compound  symmetry  system  functional  remark  result
Cu2Sb-type Mn₂Sb  -  -  DFT-r2SCAN  -  color coordinate L* 73; CIE a* 0.00; CIELAB b* (+ yellow, − blue) 3; C* 3
ZrCoRu2B  P4/mmm  -  DFT-r2SCAN  -  compression modulus 224 GPa
rhombohedral Ba₆IrSb  R3, rhombohedral  -  DFT-r2SCAN  -  atomic volume 57.5 A^3/atom
cubic Ga₄AsP₃  P4̄3m, cubic  As 3d core electrons, reference: arsenic, in space group 166  DFT-r2SCAN  -  binding energy with respect to the top of the valence band 40.27 eV; binding energy shift ΔEB -1.43 eV; initial-state contribution to the binding energy shift -1.80 eV; core-level shift due to final-state effects 0.37 eV
Sc4Pd3Cu  P4/mmm  (104) surface  DFT-r2SCAN  -  WF 3.56 eV
L12 Mn3Ge  Pm-3m  -  r²SCAN+DMFT at 600 K with a fixed double counting  -  magnetic-ion character at the poorer band edge in DMFT, set to 0 if gapless or if a wide band determines the gap 0.00 %; mean long-time local moment on manganese in dynamical mean-field theory 2.63 Bohr magnetons
beta-Ga₂O₃  -  O vacancy (V_O), most favourable growth environment for this defect, position 4i, (x, y, z) = (0.16, 0, 0.61)  r²SCAN with HSE06 band edges  further charges may be stable  midgap formation energy 0.06 eV
Dy2Cu(SO4)2(TeO3)2  P-1  at 600 K  DFT-r2SCAN  -  lattice thermal conductivity along the a axis 1.6 W m⁻¹ K⁻¹; κL,b 1.1 W m⁻¹ K⁻¹; lattice thermal conductivity κl in the c direction 1.2 W m⁻¹ K⁻¹
Ca3Ni6Ge2  Im-3m  -  DFT-r2SCAN  metallic, and in good metals electrons carry most of the heat  K/G 1.76; longitudinal wave velocity 5.32 km/s; transverse acoustic velocity 3.03 km/s; vm 3.36 km/s; θD 399 K; minimum lattice contribution to the thermal conductivity 1.0 W m⁻¹ K⁻¹
C7H7NO2Se4  P21/c  on the lattice of C7H7NO2S4  DFT (LDA)  -  theoretical band-gap energy 1.05 eV
tetragonal CdZnSn₂As₄  I4̄, tetragonal  (101) facet, a half layer of As termination above Cd, from the bulk band edges  r²SCAN+rVV10  -  valence band maximum below the vacuum level 4.67 eV
BeO(101̄0) [P6₃mc] covered by LaSe(100) [Fm3̄m]  -  -  r²SCAN+rVV10 with HSE06 band edges  this method failed a lab check: a barrier's change between two metals on one substrate  electron Schottky barrier 3.65 eV; hole Schottky barrier 5.95 eV